Calculated properties

formula  space group  theory  result  experiment
Cu2ScS3  C2/m, monoclinic  r2SCAN  energy above hull 91 meV/atom; cohesive energy 4.45 eV/atom; states at Fermi level 0.58 per eV per atom; unenhanced Sommerfeld coefficient 8.22 mJ/(mol K²); density 4.01 g/cm³  -
NbS  Cm, monoclinic  r2SCAN  energy above hull 92 meV/atom; cohesive energy 5.75 eV/atom; states at Fermi level 0.18 per eV per atom; unenhanced Sommerfeld coefficient 0.84 mJ/(mol K²); density 6.20 g/cm³  -
La3SiTe2  I4/mmm, tetragonal  a learned potential, harmonic, at constant volume, without any electrons' part, on a structure that the potential relaxed and DFT didn't  harmonic heat capacity at 298 K by a learned potential 144.6 J/(mol K)  -
SrPdGeN  P4/nmm, tetragonal  r2SCAN  energy above hull 0.0 meV/atom; cohesive energy 4.43 eV/atom; states at Fermi level 0.24 per eV per atom; unenhanced Sommerfeld coefficient 2.24 mJ/(mol K²); density 6.50 g/cm³  -
double perovskite La2MgGeO6  -  r2SCAN  vibrational entropy (50 K) 14 J/(mol K); vibrational entropy (100 K) 52 J/(mol K); vibrational entropy (200 K) 133 J/(mol K); vibrational entropy (298 K) 203 J/(mol K); vibrational entropy (600 K) 355 J/(mol K); vibrational entropy (1000 K) 477 J/(mol K)  -
NbCo4Ag  F-43m, cubic  r2SCAN  energy above hull 114 meV/atom; cohesive energy 4.63 eV/atom; states at Fermi level 1.00 per eV per atom; unenhanced Sommerfeld coefficient 14.22 mJ/(mol K²); density 9.40 g/cm³  -
Ni3AlSn  P2/m, monoclinic  PET-MAD, harmonic, on a structure that the potential relaxed and DFT didn't  ratio of the lowest phonon gap's upper edge to its lower (1 if there is no gap) by a learned potential 1.03; zero-point energy by a learned potential 37.3 meV per atom; vibrational entropy at 298 K by a learned potential 145.0 J/(mol K)  -
SnMo6S8 Chevrel phase  -  r2SCAN  energy above hull 29 meV/atom; cohesive energy 4.80 eV/atom; states at Fermi level 0.70 per eV per atom; unenhanced Sommerfeld coefficient 24.6 mJ/(mol K²); density 5.57 g/cm³; formation energy with spin-orbit coupling -0.749 eV/atom  Sommerfeld coefficient = 105 mJ/(mol K²) (Chevrel phase)